DFT results

With GGA-PBEsol, we obtain for hexagonal Gd2O3 (P-3m1) a unit cell volume of 69.36 Å³ and a number of atoms in the cell of 5.
Calculations on ordered In0.75Ga0.25Se (P3m1, No. 156) with PET-OMat-S+D3(BJ) (machine-learned potential) yield a volume of the conventional unit cell of 225.6 Å³ and a number of atoms in the cell of 8.
With MACE-MPA-0+D3(BJ) (machine-learned potential), we obtain for NaBGeO4 (I-4, No. 82) a unit-cell volume (Z = 2) of 163.3 Å³.
Calculations on NbVAu intermetallic (Fmm2, No. 42) with r²SCAN yield a volume of the conventional unit cell of 196.0 Å³ and a number of formula units Z of 4.